DFT results

Task: estimate the HSE06 hybrid DFT result for F substituting for O complexed with an O-site vacancy in tetragonal GeO₂.
Answer: trap level E_t − E_v (3+/1+) 2.14 eV, trap depth E_c − E_t (3+/1+) 1.60 eV, trap level E_t − E_v (1+/0) 3.66 eV and trap depth E_c − E_t (1+/0) 0.08 eV

Task: estimate the PBE0 result for O on F's site next to O on F's site in CaF2 in Fm-3m.
Answer: trap level E_t − E_v (2+/1+) 2.70 eV, trap level E_t − E_v (1+/0) 4.72 eV and trap level E_t − E_v (0/2-) 5.73 eV

Task: estimate the r²SCAN with HSE06 band edges result for an As-site vacancy in ordered GaAs₀.₇₅P₀.₂₅ in P4̄3m.
Answer: trap level E_t − E_v (2-/3-) 1.57 eV and trap depth E_c − E_t (2-/3-) 0.10 eV

Task: estimate the HSE06 hybrid DFT result for an O-site vacancy in Y₃AlO₆ in Cmc2₁ (site 8b at 0.16 0.02 0.27).
Answer: trap level E_t − E_v (2+/1+) 3.43 eV, trap depth E_c − E_t (2+/1+) 2.65 eV, trap level E_t − E_v (1+/0) 4.34 eV, trap depth E_c − E_t (1+/0) 1.73 eV, trap level E_t − E_v (0/1-) 5.62 eV and trap depth E_c − E_t (0/1-) 0.46 eV

Q: What does r²SCAN with HSE06 band edges give for interstitial H in Nb2O5 in P1?
A: The trap level E_t − E_v (1+/0) is 3.04 eV and the trap depth E_c − E_t (1+/0) is 0.01 eV.

Task: estimate the HSE06 hybrid DFT result for Lu substituting for Hf complexed with Y substituting for Hf in monoclinic HfO₂ (remark: the host may rearrange around Lu_Hf–Y_Hf(+1)).
Answer: trap level E_t − E_v (1+/0) 0.30 eV and trap depth E_c − E_t (1+/0) 5.39 eV

Task: estimate the r²SCAN+rVV10 with HSE06 band edges result for Cl on O's site in alpha-V2O5 in Pmmn (site 4e at 0.25 0.1 0.49) (remark: further charges may be stable).
Answer: trap level E_t − E_v (1+/0) 2.76 eV and trap depth E_c − E_t (1+/0) 0.50 eV

Task: estimate the r²SCAN+rVV10 with HSE06 band edges result for As substituting for Se in Si₂Se in Cmcm.
Answer: trap level E_t − E_v (0/1-) 0.39 eV and trap depth E_c − E_t (0/1-) 0.11 eV

Task: estimate the HSE06 hybrid DFT result for an interstitial H atom in anti-Ruddlesden-Popper Ca₄Sb₂O in I4/mmm.
Answer: trap level E_t − E_v (1+/1-) 0.63 eV and trap depth E_c − E_t (1+/1-) 0.91 eV

Task: estimate the DD-RSH-CAM result for a Cu-site vacancy in Cu₃GaAl₂Se₆ in C2 (site 2b at 0 0.25 0.5).
Answer: trap level E_t − E_v (0/1-) 0.08 eV and trap depth E_c − E_t (0/1-) 2.51 eV

Q: What does r²SCAN with HSE06 band edges give for Li substituting for Sr in SrAu₂O₄ in I4₁/a (remark: further charges may be stable)?
A: The trap level E_t − E_v (0/1-) is 0.63 eV and the trap depth E_c − E_t (0/1-) is 2.62 eV.

Task: estimate the r²SCAN+rVV10 with HSE06 band edges result for a Cd-site vacancy in Cu₂CdGeTe₃S in Cm.
Answer: trap level E_t − E_v (0/1-) 0.03 eV, trap depth E_c − E_t (0/1-) 0.73 eV, trap level E_t − E_v (1-/2-) 0.11 eV and trap depth E_c − E_t (1-/2-) 0.65 eV

Q: What does r²SCAN with HSE06 band edges give for N substituting for O in BaPdTeO₆ in P312?
A: The trap level E_t − E_v (0/1-) is 2.56 eV and the trap depth E_c − E_t (0/1-) is 0.76 eV.

Task: estimate the HSE06 hybrid DFT result for V on Cu's site in CuPdSbS3 in P212121 (remark: further charges may be stable).
Answer: trap level E_t − E_v (2+/1+) 0.52 eV and trap depth E_c − E_t (2+/1+) 0.83 eV

Task: estimate the DD-RSH-CAM result for a Se-site vacancy in ordered Sb₂Se₂.₂₅S₀.₇₅ in P1̄ (site 2i at 0.02 0.31 0.79) (remark: further charges may be stable).
Answer: trap level E_t − E_v (2+/0) 0.87 eV and trap depth E_c − E_t (2+/0) 0.57 eV

Q: What does HSE06 hybrid DFT give for a Te-site vacancy in BaWTeO₅F₂ in P2₁/c?
A: The trap level E_t − E_v (2-/4-) is 2.84 eV and the trap depth E_c − E_t (2-/4-) is 1.70 eV.